Simulation summary

Calculations on DyPt2Ga2 [#129] with r²SCAN, Reuss's bound at 300 K yield a BR (300 K, r2SCAN) of 138.2 GPa.

Calculations on NaLaS2 [R-3m] with r²SCAN, Reuss's bound at 300 K yield a BR (300 K, r2SCAN) of 36.4 GPa.